DFT results

Lu2IBr5 (space group F222, #22); r²SCAN, quasi-harmonic to first order; r²SCAN orientation-averaged coefficient of linear thermal expansion at 300 K 20.5 ppm/°C; mode-averaged Grüneisen parameter at 300 K calculated with the r²SCAN functional 0.51; αV BT (300 K, r²SCAN) 0.43 MPa/K
pyrochlore Pr2Zr2O7; r²SCAN, quasi-harmonic to first order; r²SCAN orientation-averaged coefficient of linear thermal expansion at 300 K 10.9 ppm/°C; average linear thermal expansion coefficient from 300 to 1000 K calculated with r2SCAN 12.0 ppm/°C; mode-averaged Grüneisen parameter at 300 K calculated with the r²SCAN functional 2.37; αV BT (300 K, r²SCAN) 5.55 MPa/K
MnP-type MoAs (space group Pnma, #62); r²SCAN, quasi-harmonic to first order; r²SCAN orientation-averaged coefficient of linear thermal expansion at 300 K 8.4 ppm/°C; average linear thermal expansion coefficient from 300 to 1000 K calculated with r2SCAN 9.0 ppm/°C; mode-averaged Grüneisen parameter at 300 K calculated with the r²SCAN functional 1.80; αV BT (300 K, r²SCAN) 4.31 MPa/K